DFT-r2SCAN run on Ag₂ZnSnS₄ (P-42c, No. 112) finished: cell parameter a = 5.803 Å, c lattice constant = 10.89 Å, crystal density = 4.781 g/cm3, nearest-neighbor distance averaged over all atoms = 2.411 Å; vs measured: Ag2ZnSnS4 (pirquitasite, I-4): density 4.822 g/cm³ (calculated from X-ray cell, X-ray diffraction)
DFT-r2SCAN run on Sc₄Pd₂AuIn (R-3m, No. 166) finished: cell parameter a = 4.778 Å, c lattice constant = 23.54 Å